tetracobalt nitride (Pm-3m, cubic), at T = 300 K; r2SCAN; cubic forces at classical thermal displacements percent of harmonic 19; four phonon percent of heat carrying phonons scattering 17; tunnelling percent of conductivity 2
B₄Fe₄Y (P4₂/n, tetragonal); r2SCAN; net moment 0.0 μB/atom